monoclinic Ca2O8SeW (space group P2/c), +1.5% uniaxial strain along [100] by HSE06 -> maximum distance from O to its first-shell neighbors 1.787 angstrom, mean transverse strain ε_trans -0.478 %